Simulation summary

compound; space group; method; result
Ba2MnZrTe5; Cmc21; r²SCAN+rVV10; "∂Eg/∂p -61.0 meV/GPa; calculated slope of Eg versus the natural logarithm of volume 1.97 eV; calculated hydrostatic deformation potential of the lowest direct gap (dE/d ln V) 1.52 eV; d ln M/d ln V 0.10; inverse volume compressibility 32.3 GPa"
tetragonal CsAuBr₃ perovskite; -; r²SCAN+rVV10; "∂Eg/∂p -252 meV/GPa; calculated slope of Eg versus the natural logarithm of volume 4.97 eV; calculated hydrostatic deformation potential of the lowest direct gap (dE/d ln V) 4.55 eV; inverse volume compressibility 19.7 GPa"
AgIn₅Se₈; P4̄2m; r²SCAN+rVV10; "∂Eg/∂p 26.8 meV/GPa; calculated slope of Eg versus the natural logarithm of volume -0.90 eV; calculated hydrostatic deformation potential of the lowest direct gap (dE/d ln V) -0.13 eV; inverse volume compressibility 33.4 GPa"
Cs2IrCl6; Fm-3m; r²SCAN+rVV10; "∂Eg/∂p -64.5 meV/GPa; calculated slope of Eg versus the natural logarithm of volume 1.03 eV; calculated hydrostatic deformation potential of the lowest direct gap (dE/d ln V) 0.61 eV; d ln M/d ln V 0.12; inverse volume compressibility 16.0 GPa"
AuRhSe₂; R3̄m; r2SCAN; "∂Eg/∂p -13.1 meV/GPa; calculated slope of Eg versus the natural logarithm of volume 1.14 eV; calculated hydrostatic deformation potential of the lowest direct gap (dE/d ln V) 0.38 eV; inverse volume compressibility 86.4 GPa"
TeF4; P212121; r²SCAN+rVV10; "∂Eg/∂p -23.6 meV/GPa; calculated slope of Eg versus the natural logarithm of volume 0.45 eV; calculated hydrostatic deformation potential of the lowest direct gap (dE/d ln V) 0.65 eV; inverse volume compressibility 19.2 GPa"
VF₄; P2₁/c; r²SCAN+U+rVV10; "∂Eg/∂p -18.1 meV/GPa; calculated slope of Eg versus the natural logarithm of volume 0.46 eV; calculated hydrostatic deformation potential of the lowest direct gap (dE/d ln V) -0.06 eV; d ln M/d ln V 0.03; inverse volume compressibility 25.5 GPa"
CaAg2S2; P-3m1; r2SCAN; "∂Eg/∂p 25.1 meV/GPa; calculated slope of Eg versus the natural logarithm of volume -1.65 eV; calculated hydrostatic deformation potential of the lowest direct gap (dE/d ln V) -1.40 eV; inverse volume compressibility 66.0 GPa"
monoclinic AlNbO₄; C2/m; r2SCAN; "∂Eg/∂p -0.3 meV/GPa; calculated slope of Eg versus the natural logarithm of volume 0.05 eV; calculated hydrostatic deformation potential of the lowest direct gap (dE/d ln V) -1.10 eV; inverse volume compressibility 179 GPa"
Pb2Ti3O8; C2/m; r²SCAN+rVV10; "∂Eg/∂p -56.6 meV/GPa; calculated slope of Eg versus the natural logarithm of volume 4.69 eV; calculated hydrostatic deformation potential of the lowest direct gap (dE/d ln V) 4.45 eV; inverse volume compressibility 82.9 GPa"
ScInSe3; Cmc21; r²SCAN+rVV10; "∂Eg/∂p -89.8 meV/GPa; calculated slope of Eg versus the natural logarithm of volume 2.69 eV; calculated hydrostatic deformation potential of the lowest direct gap (dE/d ln V) 2.05 eV; inverse volume compressibility 29.9 GPa"
Cs₂Mo₃O₉(TeO₃); P6₃; r2SCAN; "∂Eg/∂p -37.6 meV/GPa; calculated slope of Eg versus the natural logarithm of volume 1.61 eV; calculated hydrostatic deformation potential of the lowest direct gap (dE/d ln V) 1.48 eV; inverse volume compressibility 42.7 GPa"
C₁₈H₂₂N₄O₄; P1̄; r²SCAN+rVV10; "∂Eg/∂p -67.7 meV/GPa; calculated slope of Eg versus the natural logarithm of volume 0.93 eV; calculated hydrostatic deformation potential of the lowest direct gap (dE/d ln V) 1.13 eV; inverse volume compressibility 13.7 GPa"
Ag₆Si₂O₇; C2/m; r2SCAN; "∂Eg/∂p 2.1 meV/GPa; calculated slope of Eg versus the natural logarithm of volume -0.17 eV; calculated hydrostatic deformation potential of the lowest direct gap (dE/d ln V) -0.17 eV; inverse volume compressibility 84.5 GPa"
Pd2As2O7; C2/c; r2SCAN; "∂Eg/∂p 39.8 meV/GPa; calculated slope of Eg versus the natural logarithm of volume -1.94 eV; calculated hydrostatic deformation potential of the lowest direct gap (dE/d ln V) -1.85 eV; inverse volume compressibility 48.7 GPa"
Sr₃TeS₂; P3̄m1; r²SCAN+rVV10; "∂Eg/∂p -59.9 meV/GPa; calculated slope of Eg versus the natural logarithm of volume 2.82 eV; calculated hydrostatic deformation potential of the lowest direct gap (dE/d ln V) 2.11 eV; inverse volume compressibility 47.2 GPa"